Simulation summary

[r²SCAN+rVV10] LaAg2Sb2 (Cmcm): mean Bader basin volume (La) = 22.8 Å³, mean Bader basin volume (Ag) = 19.1 Å³, mean Bader basin volume (Sb) = 30.9 Å³
[r2SCAN] Ce3Ni2Si8 (Cmmm): mean Bader basin volume (Ce) = 19.9 Å³, mean Bader basin volume (Ni) = 14.6 Å³, mean Bader basin volume (Si) = 17.2 Å³
[r²SCAN+rVV10] C10H17NO5S (P-1): mean Bader basin volume (C) = 7.8 Å³, mean Bader basin volume (H) = 6.2 Å³, mean Bader basin volume (O) = 16.5 Å³, mean Bader basin volume (N) = 12.4 Å³, mean Bader basin volume (S) = 4.2 Å³
[r²SCAN+rVV10] BaCdPoO (P63mc): mean Bader basin volume (Ba) = 28.5 Å³, mean Bader basin volume (Cd) = 23.1 Å³, mean Bader basin volume (Po) = 45.0 Å³, mean Bader basin volume (O) = 19.5 Å³